Computed values

According to r²SCAN, Li2SrTa2O7 (Cmcm, no. 63) has a rms displacement at 298 K (Li, a) of 0.132 Å, a rms displacement at 298 K (Li, b) of 0.118 Å, a rms displacement at 298 K (Li, c) of 0.112 Å, a rms displacement at 298 K (Sr, a) of 0.086 Å, a rms displacement at 298 K (Sr, b) of 0.076 Å and a rms displacement at 298 K (Sr, c) of 0.081 Å.